Calculated properties

We ran DFT-HSE06 on Pd2Ra3BaO6 (C2, monoclinic) and found that its volume of the unit cell is 440.5 Å³, its number of atoms in the cell is 24 and its volume per atom is 18.36 Å³.